First-principles data

Q: What does r2SCAN meta-GGA give for C49 ZrSi2 (-1.5% uniaxial strain parallel to [100])?
A: The lowest optical phonon at the zone centre (negative if imaginary) is 154.3 cm⁻¹.

Task: estimate the r2SCAN meta-GGA result for Heusler Co2FeSi (-3.6% uniaxial strain parallel to [001]).
Answer: lowest optical phonon at the zone centre (negative if imaginary) 264.5 cm⁻¹

Task: estimate the PET-MAD-S 1.6 (machine-learned potential) result for Sr3GeN3 [R-3].
Answer: lowest optical phonon at the zone centre (negative if imaginary) 91.43 cm⁻¹, mean lattice thermal conductivity at 300 K 4.342 W/(m K), lattice thermal conductivity across the c axis at 300 K 4.564 W/(m K), lattice thermal conductivity along the c axis at 300 K 3.899 W/(m K) and mean lattice thermal conductivity at 300 K with a single isotope of each element 4.359 W/(m K)

Task: estimate the DFT (PBEsol) result for SrTiSi2O7 [Cmcm] (+0.75% uniaxial strain parallel to [001]).
Answer: lowest optical phonon at the zone centre (negative if imaginary) 64.70 cm⁻¹, mean electronic relative permittivity 3.306 and long-wavelength refractive index (mean over directions) 1.818

Q: What does r2SCAN meta-GGA give for SrScAgTe3 [Cmcm]?
A: The lowest optical phonon at the zone centre (negative if imaginary) is 37.19 cm⁻¹.

Q: What does DFT (PBEsol) give for HfSc2B6 [P6/mmm]?
A: The lowest optical phonon at the zone centre (negative if imaginary) is 221.7 cm⁻¹, the resistivity from phonons at 300 K (in the basal plane) is 7.418 μΩ cm, the resistivity from phonons at 300 K (along c) is 11.46 μΩ cm, the electron-phonon coupling constant λ is 0.274 and the electrons' mean free path at 300 K is 15.58 nm.

Task: estimate the HISS result for PbSnTe2 [R3m].
Answer: lowest optical phonon at the zone centre (negative if imaginary) 40.52 cm⁻¹

Q: What does DFT (PBEsol) give for MgZrIrIn [F-43m] (+1.5% biaxial strain in the (001) plane)?
A: The lowest optical phonon at the zone centre (negative if imaginary) is 126.3 cm⁻¹.

Q: What does DFT (PBEsol) give for ordered Sn0.25Ge0.125Si0.625 [P3m1] (-1.6% (0001) biaxial strain)?
A: The lowest optical phonon at the zone centre (negative if imaginary) is 43.77 cm⁻¹.

Task: estimate the DFT (PBEsol) result for HfZrNiS4 [Cm] (+1% (001) biaxial strain).
Answer: lowest optical phonon at the zone centre (negative if imaginary) 99.23 cm⁻¹

Q: What does r2SCAN meta-GGA give for Eu2Au4ZnGaIn2 [C222]?
A: The lowest optical phonon at the zone centre (negative if imaginary) is 36.41 cm⁻¹.

Q: What does r2SCAN meta-GGA give for NbO [Pm-3m] (+1% (110) biaxial strain)?
A: The lowest optical phonon at the zone centre (negative if imaginary) is 117.3 cm⁻¹.